First-principles data

Within r2SCANh, ZnHfTeO6 in P42nm is found to have an E_form of -2.13 eV atom⁻¹.
Within r2SCAN+rVV10, LiTeO2Br in P21/m is found to have a mean atomic volume of 17.1 Å^3/atom.